Calculated properties

DFT-r2SCAN predicts that Zn₃NiSr in Cmcm has an E_hull of 64 meV per atom, a cohesive energy of 2.37 eV per atom, a density of states at the Fermi energy of 0.47 per eV per atom, a band value of the electronic specific heat coefficient of 5.50 mJ/(mol K²) and a D_calc of 6.24 g/cm³.

DFT-r2SCAN predicts that Cr₄AlSe₈ in F-43m has an E_hull of 11 meV per atom, a cohesive energy of 3.74 eV per atom, a density of states at the Fermi energy of 0.68 per eV per atom, a band value of the electronic specific heat coefficient of 20.8 mJ/(mol K²) and a D_calc of 5.10 g/cm³.

DFT-r2SCAN predicts that ZnIr₂LaCa in Imm2 has an E_hull of 0.0 meV per atom, a cohesive energy of 4.98 eV per atom, a density of states at the Fermi energy of 0.40 per eV per atom, a band value of the electronic specific heat coefficient of 4.70 mJ/(mol K²), a D_calc of 9.91 g/cm³ and a formation enthalpy with spin-orbit coupling of -0.611 eV per atom.

DFT-r2SCAN predicts that Ni₄TiHf₂Si₄ in Immm has an E_hull of 16 meV per atom, a cohesive energy of 5.80 eV per atom, a density of states at the Fermi energy of 0.21 per eV per atom, a band value of the electronic specific heat coefficient of 5.4 mJ/(mol K²), a D_calc of 8.37 g/cm³ and a formation enthalpy with spin-orbit coupling of -0.833 eV per atom.

DFT-r2SCAN gives La₂Ge₃Si in Imm2 an E_hull of 30 meV per atom, a cohesive energy of 4.75 eV per atom, a density of states at the Fermi energy of 0.43 per eV per atom, a band value of the electronic specific heat coefficient of 6.06 mJ/(mol K²) and a D_calc of 6.15 g/cm³.

DFT-r2SCAN predicts that HfTiZnAl in P4mm has an E_hull of 78 meV per atom, a cohesive energy of 4.33 eV per atom, a density of states at the Fermi energy of 0.57 per eV per atom, a band value of the electronic specific heat coefficient of 5.36 mJ/(mol K²), a D_calc of 7.78 g/cm³ and a formation enthalpy with spin-orbit coupling of -0.303 eV per atom.

DFT-r2SCAN predicts that Pa2H2Te3 in Immm has an E_hull of 60 meV per atom, a cohesive energy of 4.31 eV per atom, a density of states at the Fermi energy of 0.15 per eV per atom, a band value of the electronic specific heat coefficient of 2.52 mJ/(mol K²), a D_calc of 8.75 g/cm³ and a formation enthalpy with spin-orbit coupling of -0.849 eV per atom.

DFT-r2SCAN predicts that ErSnGe in Cmcm (remark: 4f levels left out) has an E_hull of 0.0 meV per atom, a density of states at the Fermi energy of 0.39 per eV per atom, a band value of the electronic specific heat coefficient of 2.76 mJ/(mol K²), a D_calc of 8.60 g/cm³ and a formation enthalpy with spin-orbit coupling of -0.649 eV per atom.

r2SCAN+rVV10 predicts that Rb2KEuI6 in C2/m has an E_hull of 56 meV per atom, a cohesive energy of 2.93 eV per atom, a density of states at the Fermi energy of 0.33 per eV per atom, a band value of the electronic specific heat coefficient of 7.8 mJ/(mol K²), a D_calc of 3.94 g/cm³ and a formation enthalpy with spin-orbit coupling of -1.554 eV per atom.

DFT-r2SCAN gives GaPtMg in P6₃/mmc an E_hull of 54 meV per atom, a cohesive energy of 4.14 eV per atom, a density of states at the Fermi energy of 0.29 per eV per atom, a band value of the electronic specific heat coefficient of 2.07 mJ/(mol K²), a D_calc of 9.89 g/cm³ and a formation enthalpy with spin-orbit coupling of -0.704 eV per atom.

DFT-r2SCAN predicts that Zn₂YBa in P4/mmm has an E_hull of 86 meV per atom, a cohesive energy of 2.53 eV per atom, a density of states at the Fermi energy of 0.69 per eV per atom, a band value of the electronic specific heat coefficient of 6.52 mJ/(mol K²) and a D_calc of 5.41 g/cm³.

DFT-r2SCAN gives Pt₂PdNi₆ in P4₂/mnm an E_hull of 20 meV per atom, a cohesive energy of 4.88 eV per atom, a density of states at the Fermi energy of 0.93 per eV per atom, a band value of the electronic specific heat coefficient of 19.80 mJ/(mol K²), a D_calc of 12.77 g/cm³ and a formation enthalpy with spin-orbit coupling of -0.058 eV per atom.

DFT-r2SCAN predicts that Pb₄Sr₅ in Pnma has an E_hull of 29 meV per atom, a cohesive energy of 2.94 eV per atom, a density of states at the Fermi energy of 0.70 per eV per atom, a band value of the electronic specific heat coefficient of 14.76 mJ/(mol K²), a D_calc of 6.21 g/cm³ and a formation enthalpy with spin-orbit coupling of -0.740 eV per atom.

DFT-r2SCAN predicts that MnCo2Al3 in P4/mmm has an E_hull of 15 meV per atom, a cohesive energy of 4.36 eV per atom, a density of states at the Fermi energy of 0.30 per eV per atom, a band value of the electronic specific heat coefficient of 4.20 mJ/(mol K²) and a D_calc of 5.84 g/cm³.

DFT-r2SCAN predicts that Zn₃Ce in Pnma has an E_hull of 6 meV per atom, a cohesive energy of 2.43 eV per atom, a density of states at the Fermi energy of 0.94 per eV per atom, a band value of the electronic specific heat coefficient of 8.80 mJ/(mol K²) and a D_calc of 7.24 g/cm³.

DFT-r2SCAN gives Zn₂Au₈Ge in Cm an E_hull of 42 meV per atom, a cohesive energy of 3.18 eV per atom, a density of states at the Fermi energy of 0.25 per eV per atom, a band value of the electronic specific heat coefficient of 6.5 mJ/(mol K²), a D_calc of 15.46 g/cm³ and a formation enthalpy with spin-orbit coupling of -0.071 eV per atom.